DFT results

Formula; Space group; System; Functional; Remark; Cleavage energy Ecl [J/m^2]
SbGaSe2Te; R3m, No. 160; nanosheet, 2 monolayers; DFT (PBE); doubtful: it includes the strain energy of another functional's geometry; -0.02
GeS2; P42/nmc; sheet, 1 layer; PBE+D3(BJ); -; 0.31
tolbachite (copper(II) chloride); C2/m, No. 12; nanosheet, 3 monolayers; SevenNet-0+D3(BJ) (machine-learned potential); -; 0.21
Bi4InSbTe9; Cm, No. 8; nanosheet, 1L; MACE-MPA-0+D3(BJ) (machine-learned potential); -; 0.49